Simulation summary

According to PBE+D3(BJ), 4H-CdI2 has a unit cell volume of 212.6 Å³ and a number of formula units Z of 2. At the DFT (PBE) level, Cs2HgI4 (P2_1/m, monoclinic) shows a cell volume V of 760.1 Å³ and a number of atoms in the cell of 14. According to DFT (LDA), GeH6Hg (Fm-3m, cubic) has a volume of the unit cell (Z = 4) of 373.3 Å³. At the DFT (r2SCAN) level, NbTa2Mo3 (Cmm2) shows a volume of the unit cell of 200.9 Å³ and a number of formula units Z of 2. According to DFT (r2SCAN), CuMgZn (Imma, orthorhombic) has a cell volume V of 178.0 Å³ and a number of atoms in the cell of 12. According to AM05+U, MgS2Se2Zn3 (R3m, rhombohedral) has a cell volume V (hexagonal axes, 24 atoms) of 514.2 Å³ and a volume per atom of 21.42 Å³. At the DFT (r2SCAN) level, CoGe4NbNi3W3 (Pm, monoclinic) shows a volume of the conventional unit cell (Z = 1) of 162.4 Å³. According to r2SCAN+rVV10, AsIn4P3 (P-43m, cubic) has a unit cell volume of 209.0 Å³ and a number of formula units Z of 1.